Calculated properties

Crystal  Symmetry  Theory  Remark  E_form [eV atom⁻¹]
RbNiPuBr6  No. 163  r2SCAN+U  -  -1.5
FeCoRuAl  No. 216  DFT-r2SCAN  -  -0.4
Si2Te  No. 63  DFT-r2SCAN  doubtful: it includes the strain energy of another functional's geometry  0.0
Sc6AlAs2Se3  No. 12  DFT-r2SCAN  -  -1.5
K2Li2TeSe  P4mm  r2SCAN+rVV10  -  -1.3
IrCu3Al2  No. 65  DFT-HSE06  -  -0.3
HfPtCuSi2  I-4m2  MACE-MPA-0 (machine-learned potential)  -  -0.6
Hf2N2BrI  No. 25  HSE06+D3(BJ)  -  -1.9
BaSrTl4Se4  No. 10  rVV10  -  -1.1
Sr2Cu4GaSi3  No. 115  DFT-r2SCAN  -  -0.3
Hf4Ta2Ga3C3  No. 15  DFT-r2SCAN  -  -0.8
HfZr3Co4Zn2  No. 5  PET-OMat-S (machine-learned potential)  -  -0.4